tetragonal FeMnCoO₄ [P4₁22, #91] by r²SCAN+U => ΔE_hull 23 meV per atom, calculated density 5.13 g/cm3
orthorhombic As₂S₅ [Fdd2, #43] by r²SCAN+rVV10 => ΔE_hull 65 meV per atom, atomization energy per atom 3.13 eV atom⁻¹, calculated density 2.67 g/cm3
JDF-L1 (Na₂TiSi₄O₁₁·2H₂O) by r2SCAN meta-GGA => ΔE_hull 11 meV per atom, atomization energy per atom 5.46 eV atom⁻¹, calculated density 2.41 g/cm3
Cs2Na3I5 [C2/m] by r²SCAN+rVV10 => ΔE_hull 33 meV per atom, atomization energy per atom 2.79 eV atom⁻¹, calculated density 3.82 g/cm3, SOC-corrected formation energy -1.557 eV atom⁻¹
triclinic Sm(NH₂SO₃)₃·2H₂O [P1̄, #2] by r²SCAN+rVV10 (remark: 4f levels left out) => ΔE_hull 70 meV per atom, calculated density 2.86 g/cm3
KSr2Cr2F11 [I4/mmm] by r²SCAN+U => ΔE_hull 24 meV per atom, calculated density 3.63 g/cm3
hexagonal LaRbSe₂ [P6₃/mmc, #194] by r²SCAN+rVV10 => ΔE_hull 0.0 meV per atom, atomization energy per atom 4.70 eV atom⁻¹, calculated density 4.72 g/cm3
C4H8F4O2Te [C2/c] by r²SCAN+rVV10 => ΔE_hull 214 meV per atom, atomization energy per atom 4.09 eV atom⁻¹, calculated density 2.72 g/cm3, SOC-corrected formation energy -0.858 eV atom⁻¹
monoclinic In₄YBr₇ [C2/m, #12] by r²SCAN+rVV10 => ΔE_hull 52 meV per atom, atomization energy per atom 3.27 eV atom⁻¹, calculated density 4.59 g/cm3
rhombohedral YCe₃Na₄S₈ [R3̄m, #166] by r2SCAN meta-GGA => ΔE_hull 5 meV per atom, atomization energy per atom 4.85 eV atom⁻¹, calculated density 3.66 g/cm3
monoclinic MnMg₅S₆ [C2/m, #12] by r2SCAN meta-GGA => ΔE_hull 13 meV per atom, atomization energy per atom 4.03 eV atom⁻¹, calculated density 2.90 g/cm3
ErMnO3 [P63cm] by r²SCAN+U (remark: 4f levels left out) => ΔE_hull 0.0 meV per atom, calculated density 7.39 g/cm3, net magnetic moment excluding 4f moments 1.33 μB per formula unit; vs experiment: density = 7.2 g/cm³ (hexagonal, pycnometry)
monoclinic SnNiBi₂O₆ [P2₁/c, #14] by r²SCAN+U => ΔE_hull 61 meV per atom, calculated density 9.05 g/cm3, SOC-corrected formation energy -1.379 eV atom⁻¹
trigonal Pb₂SCl₂ [P3̄m1, #164] by r²SCAN+rVV10 => ΔE_hull 65 meV per atom, atomization energy per atom 3.46 eV atom⁻¹, calculated density 6.02 g/cm3, SOC-corrected formation energy -0.969 eV atom⁻¹
Y2H4S [R-3m] by r2SCAN meta-GGA => ΔE_hull 0.0 meV per atom, atomization energy per atom 4.12 eV atom⁻¹, calculated density 4.26 g/cm3
triclinic Li₂Cs₂GeS₄ [P1̄, #2] by r²SCAN+rVV10 => ΔE_hull 0.0 meV per atom, atomization energy per atom 3.64 eV atom⁻¹, calculated density 3.34 g/cm3
dimorphite (As₄S₃) by r²SCAN+rVV10 => ΔE_hull 16 meV per atom, atomization energy per atom 3.19 eV atom⁻¹, calculated density 3.55 g/cm3; vs experiment: density = 3.6 g/cm³ (dimorphite II)
trigonal Cr₂AlKO₈ [P3̄m1, #164] by r2SCAN meta-GGA => ΔE_hull 0.0 meV per atom, atomization energy per atom 5.07 eV atom⁻¹, calculated density 2.84 g/cm3
trigonal AgCsSeBr₆ [P312, #149] by r²SCAN+rVV10 => ΔE_hull 101 meV per atom, atomization energy per atom 2.32 eV atom⁻¹, calculated density 3.89 g/cm3
rhombohedral BiSm₃Na₄Se₈ [R3̄m, #166] by r²SCAN+rVV10 (remark: 4f levels left out) => ΔE_hull 2 meV per atom, calculated density 5.48 g/cm3, SOC-corrected formation energy -1.675 eV atom⁻¹
tetragonal CeBa₂NaF₈ [I4̄m2, #119] by r²SCAN+U => ΔE_hull 48 meV per atom, calculated density 4.66 g/cm3
alpha-Bi₂B₈O₁₅ by r2SCAN meta-GGA => ΔE_hull 10 meV per atom, atomization energy per atom 6.21 eV atom⁻¹, calculated density 4.10 g/cm3, SOC-corrected formation energy -2.305 eV atom⁻¹
Cs3LaTb2Te6 [C2/m] by r²SCAN+rVV10 (remark: 4f levels left out) => ΔE_hull 5 meV per atom, calculated density 5.57 g/cm3, SOC-corrected formation energy -1.683 eV atom⁻¹
triclinic C₈H₁₀O₄ [P1̄, #2] by r²SCAN+rVV10 => ΔE_hull 158 meV per atom, atomization energy per atom 4.84 eV atom⁻¹, calculated density 1.50 g/cm3
triclinic BaSc₂P₄O₁₄ [P1̄, #2] by r2SCAN meta-GGA => ΔE_hull 0.0 meV per atom, atomization energy per atom 6.01 eV atom⁻¹, calculated density 3.15 g/cm3
monoclinic Sn₃BrCl₅ [C2/m, #12] by r²SCAN+rVV10 => ΔE_hull 75 meV per atom, atomization energy per atom 3.13 eV atom⁻¹, calculated density 3.58 g/cm3, SOC-corrected formation energy -1.073 eV atom⁻¹
rhombohedral TmHo₃Na₄Se₈ [R3̄m, #166] by r²SCAN+rVV10 => ΔE_hull 0.0 meV per atom, calculated density 5.84 g/cm3
C6H14N8O4 [P21/c] by r²SCAN+rVV10 => ΔE_hull 181 meV per atom, atomization energy per atom 4.38 eV atom⁻¹, calculated density 1.62 g/cm3
cubic GeAs₄S₈ [F4̄3m, #216] by r2SCAN meta-GGA => ΔE_hull 93 meV per atom, atomization energy per atom 3.13 eV atom⁻¹, calculated density 3.53 g/cm3
cubic Ca₃NF₃ [Pm3̄m, #221] by r2SCAN meta-GGA => ΔE_hull 33 meV per atom, atomization energy per atom 5.03 eV atom⁻¹, calculated density 2.91 g/cm3
orthorhombic OsPuMg₂O₈ [Cmmm, #65] by r2SCAN meta-GGA => ΔE_hull 30 meV per atom, atomization energy per atom 5.41 eV atom⁻¹, calculated density 7.26 g/cm3
monoclinic Sr₄SbPBr₂ [P2/m, #10] by r²SCAN+rVV10 => ΔE_hull 42 meV per atom, atomization energy per atom 3.88 eV atom⁻¹, calculated density 4.07 g/cm3, SOC-corrected formation energy -1.746 eV atom⁻¹